Simulation summary

According to DFT (r2SCAN), Y5Al2Ge in I4/mcm has a net moment of 0.52 μB/formula unit.

At the DFT (r2SCAN) level, PdTeSe in P3m1 shows a net moment of 0.00 μB/formula unit.

According to r²SCAN+U, Pb2Ni3O8 in C2/m has a net moment of 0.00 μB/formula unit.

At the r²SCAN+rVV10 level, Sc2Se3 in Ia-3 shows a net moment of 0.00 μB/formula unit.